Calculated properties

Cr2VO6 (chromium vanadium oxide) in P21/c was studied in r2SCAN+U, where its net magnetic moment equals 5.00 μB/formula unit.

Within r2SCAN, Ni8ZnSi2 (nickel zinc silicide) in Immm is found to have a total moment μ_tot of 0.00 μB per formula unit.